DFT results

## CsCuHgS₂ (P2/c, no. 13)
r2SCAN+rVV10 results
formation energy: -0.7 eV per atom